Computed values

With r2SCAN+rVV10, we obtain for a tetragonal ordered AlSb₀.₅P₀.₅(102) slab in I-42d, tetragonal a surface energy of 0.91 J/m².
Calculations on monoclinic Ba₇PbMn₆O₂₀ in Cm, monoclinic with r2SCAN yield an incompressibility of 102 GPa.
With r2SCAN+rVV10 and r2SCAN, we obtain for thiogallate-type CdAl₂Se₄ (remark: signs depend on the cell's orientation) a piezo coefficient d14 of -6.6 pC/N, a piezo coefficient d15 of -1.8 pC/N, a piezo coefficient d31 of -1.5 pC/N and a piezo coefficient d36 of -7.7 pC/N.
Calculations on bcc Cr (111) on a hexagonal MoS₂ (0001) substrate with r2SCAN+rVV10 (remark: this method failed a lab check: work of separation) yield a work of separation per unit area of 1.38 J/m².
Calculations on a neutral Si-on-Ru antisite (12-fold site) in Zr4Ru7Si6 in Im-3m (34-atom cell, from the pure elements) with optB88-vdW (remark: doubtful: it includes the strain energy of another functional's geometry) yield a formation enthalpy of -0.30 eV.
Calculations on orthorhombic ZnMnO₃ in Pnma, orthorhombic with r2SCAN+U shifted to the HSE06 gap yield a calculated optical absorption onset relative to Eg of 0.33 eV, an E_onset (direct absorption, α = 10/μm) of 2.82 eV, a direct absorption coefficient at 589 nm of 0.00 per μm and a theoretical maximum power conversion efficiency of a 0.5 μm thick solar cell from direct absorption of 12.7 %.
With r2SCAN, we obtain for monoclinic Ra₂N₂H in C2/c, monoclinic a calculated energy gap including spin-orbit interaction of 0.00 eV.
Calculations on tetragonal Ti₂Nb₂Co in I4/mmm, tetragonal with r2SCAN yield a mean atoms-in-molecules (AIM) basin volume for Ti of 11.4 Å^3, a mean atoms-in-molecules (AIM) basin volume for Nb of 19.1 Å^3 and a mean atoms-in-molecules (AIM) basin volume for Co of 18.6 Å^3.